* B2 LiAg: r2SCAN Raman efficiency of the strongest peak 0 ×10⁻⁹ per cm per sr, sum of the scattering efficiencies of all Raman lines 0 ×10⁻⁹ per cm per sr
* B2 PdCu (Pm-3m): r2SCAN Raman efficiency of the strongest peak 0 ×10⁻⁹ per cm per sr, sum of the scattering efficiencies of all Raman lines 0 ×10⁻⁹ per cm per sr